Crystal & Symmetry & System & experimental value & Theory & Result \\
\hline
CsCd₄AsS₃ & #156 & - & - & r2SCAN+rVV10 & volume per atom 27.3 Å³ per atom \\
BaCuAu₂Te₃ & #11 & - & - & r²SCAN & volume per atom 31.6 Å³ per atom \\
rock salt ThC & #225 & - & density = 10.7 g/cm³, cohesive energy = 7.35 eV per atom (cubic, atomization energy from thermochemical data at 298 K) & r2SCAN+rVV10 & ρ_calc 10.60 g/cm³; energy relative to the most stable decomposition products -5 meV atom⁻¹; cohesion energy 7.50 eV/atom; Fermi-level density of states 0.41 per eV per atom \\
3C-SiC & #216 & pressurized to 10 GPa & SiC (β (cubic, diamond-type), F-43m) at ambient pressure: band gap = 2.2 eV & GFN1-xTB (tight binding) & theoretical band gap E_g 1.90 eV \\
CuAu-ordered GaAlN2 & P-4m2 & - & - & GGA-PBEsol & polycrystalline shear modulus in the Voigt-Reuss-Hill approximation 111.5 GPa; Hill-averaged Young's modulus 280.8 GPa; elastic constant C11 381.9 GPa; elastic constant C12 51.10 GPa; elastic constant C13 152.0 GPa \\
In₃P₂As (010) surface & #44 & 18.9-Å-thick slab & - & PW91 & surface ionization energy 4.98 eV \\
LiAcTi₂O₆ & #25 & - & - & r2SCAN+rVV10 & theoretical band gap E_g 2.60 eV \\
H₂P₂ZrO₆ & #164 & two-dimensional structure, 1 ML & - & PBE+D3(BJ) & cleavage energy 0.28 J/m^2 \\
PbBeF4 & I-42m & - & - & r2SCAN+rVV10 & ρ_calc 5.91 g/cm³; energy relative to the most stable decomposition products 27 meV atom⁻¹; cohesion energy 4.82 eV/atom \\
BaMn2P2 & I4/mmm & - & - & r2SCAN+rVV10 & magnetization M 0.00 μB per atom \\
GeSiP₂ & #160 & - & - & r²SCAN & volume per atom 22.0 Å³ per atom \\
LaYIr₂ & #59 & - & - & GGA-PBE & magnetization M 0.00 μB per atom \\
LiNi₂ZnB₂ & #38 & - & - & r²SCAN & magnetization M 0.00 μB per atom \\
KI & P-6m2 & - & - & r²SCAN & magnetization M 0.00 μB per atom \\
Tl4BaSI4 & I4/m & - & - & r²SCAN & ρ_calc 5.96 g/cm³; energy relative to the most stable decomposition products 45 meV atom⁻¹; cohesion energy 2.88 eV/atom \\
Mn₇As₈ & #164 & - & - & r²SCAN & magnetization M 1.59 μB per atom \\